Computed values

crystal & symmetry & system & functional & remark & result \\
\hline
barium nickel germanide (BaNi$_5$Ge$_3$) & Cmcm, #63 & - & r2SCAN & - & electrical resistivity due to phonon scattering at 300 K in the direction of highest conductivity (r²SCAN plus any spin-orbit coupling correction) 31.60 micro-ohm cm \\
lanthanum palladium germanide (La$_3$Pd$_3$Ge) & Imm2, #44 & - & r2SCAN & - & volume-normalized absorption cross section of a small nanosphere in water (400–700 nm) 20 μm²/μm³; volume-normalized absorption cross section of a small nanosphere in water (700–1350 nm) 5.0 μm²/μm³ \\
hafnium zinc carbide (Hf$_4$ZnC$_3$) & P6$_3$/mmc, #194 & - & r2SCAN & - & ε′(633 nm) -1.0; imaginary part of the dielectric function at 633 nm 11 \\
HfZrGa2 & C2 & -3% biaxial strain in the (100) plane & r2SCAN & - & unit-cell edge length a 20.62 angstrom; cell length b 5.279 angstrom; lattice parameter c 5.279 angstrom; volumetric mass density 9.459 g cm⁻³; average distance from each atom to its closest neighbor 2.598 angstrom; min. Hf–1NN distance 2.738 angstrom \\
Zn$_3$CdS$_2$Se$_2$ & R3m, #160 & - & r²SCAN+rVV10 & - & electron band mass 0.15 m₀ \\
Mn-Ni-Pd compound Mn$_2$Ni$_3$Pd$_3$ & Pmmm, #47 & - & r2SCAN & - & volume dependence of the magnetic moment, ∂ln m/∂ln V 0.43; hydrostatic bulk modulus 169 GPa \\
BiAgSiSe$_4$ & I-4, #82 & - & PET-OMAD-S (machine-learned potential) & doubtful: the cell is unstable against strain in DFT & elastic stiffness constant C$_{11}$ 45.26 GPa; elastic stiffness constant C$_{12}$ 35.75 GPa; elastic stiffness constant C$_{13}$ 21.28 GPa; elastic stiffness constant C$_{33}$ 29.60 GPa; elastic stiffness constant C$_{44}$ -8.33 GPa \\
Ti$_6$ON$_2$ & P-31m, #162 & (2-1-11) facet, terminated by 3 Ti, with ON$_2$ beneath & r2SCAN & - & average surface stress (f$_{xx}$ + f$_{yy}$)/2 (positive in tension) 2.0 N/m \\
Ti3TaRu4 & I4/mmm & - & r2SCAN & - & modulus of rigidity 119 GPa; E 307 GPa; transverse contraction ratio 0.29; volumetric mass density 10.3 g cm⁻³; hydrostatic bulk modulus 242 GPa; universal anisotropic index 0.27 \\
Sr2PdAs2 & C2/m & - & r²SCAN+rVV10 & - & formation energy per atom -1.1 eV/atom \\
Sc-La compound Sc$_4$La & I4/m, #87 & - & MS1 & - & electronic DOS in a window of about ±0.2 eV centered on the Fermi energy 1.683 states/eV per atom \\
Rb2HgUCl6 & P21/m & - & r²SCAN+rVV10 & - & number of electrons in occupied 4p states per Rb atom 6.0; band center ε_4p − E$_{VBM}$ of occupied Rb states -10.79 eV; number of electrons in occupied 5d states per Hg atom 10; band center ε_5d − E$_{VBM}$ of occupied Hg states -5.01 eV; number of electrons in occupied 6d states per U atom 2.2; number of electrons in occupied 5f states per U atom 2.8 \\